Computed values

[DFT-PBEsol] SrRh2Sn2 in P4/nmm: cell volume V = 217.1 Å³, number of atoms in the cell = 10, volume per atom = 21.71 Å³
[DFT-HSE06] H6 K2 Ru1 Sn1 in Fm-3m, cubic: unit-cell volume = 512.4 Å³, number of formula units Z = 4
[r²SCAN+rVV10] Mo2 Tc1 Te3 Tl1 in P21/m, monoclinic: cell volume V = 355.7 Å³, number of atoms in the cell = 14
[PET-MAD-S 1.6 (machine-learned potential)] C49 zirconium disilicide: volume of the unit cell = 200.9 Å³, number of formula units Z = 4
[DFT-r2SCAN] Co1 Ga4 in Im-3m, cubic: unit-cell volume (10 atoms) = 166.7 Å³
[DFT-PBEsol] C1 N3 V4 in Cmmm, orthorhombic: unit-cell volume (16 atoms) = 136.4 Å³
[DFT-r2SCAN] Bi1 In15 Sn4 in P4/mmm, tetragonal: volume of the unit cell (Z = 1) = 538.4 Å³
[DFT-r2SCAN] B1 Be1 Na1 O3 in P-1, triclinic: cell volume (Z = 2) = 116.8 Å³
[RPBE] Ag in Fm-3m: cell volume = 76.03 Å³, number of atoms in the cell = 4, volume per atom = 19.01 Å³
[r²SCAN+rVV10] Hf2 Pd1 Tc1 in Fm-3m, cubic: unit-cell volume (Z = 4) = 277.8 Å³
[DFT-PBE] Mo2 Ta1 W1 in Fm-3m, cubic: volume of the unit cell (16 atoms) = 262.2 Å³
[MS-PBEl] Hg2 Mg1 S1 Se2 in P3m1, trigonal: cell volume = 132.6 Å³, number of formula units Z = 1, volume per atom = 22.10 Å³